First-principles data

Calculations on NiCu$_4$ (I4/m, No. 87) with r2SCAN yield a mean atomic volume of 11.2 Å³ per atom.